DFT results

r2SCAN predicts that rubidium arsenide (RbAs) (No. 19) has a calculated Kane parameter E$_{p}$ for the transition across the lowest direct bandgap of 0.81 eV. r2SCAN gives Cd2 Ge1 P4 Si1 (No. 82) (gap: HSE06, wavelength: 589, thickness: 500) a calculated Kane parameter E$_{p}$ for the transition across the lowest direct bandgap of 0.00 eV. r2SCAN predicts that lanthanum yttrium oxide (LaYO$_{3}$) (No. 148) (gap: HSE06, wavelength: 589, thickness: 500) has a calculated Kane parameter E$_{p}$ for the transition across the lowest direct bandgap of 0.20 eV.